First-principles data

| compound | symmetry | method | remark | Pockels tensor component r41 (electronic part) [pm/V] | Pockels tensor component r63 (electronic part) [pm/V] | Pockels tensor component r52 (electronic part) [pm/V] |
|---|---|---|---|---|---|---|
| CsB3O5 | P212121 | DFT-r2SCAN | signs depend on the cell's orientation | 0.77 | 0.75 | 0.80 |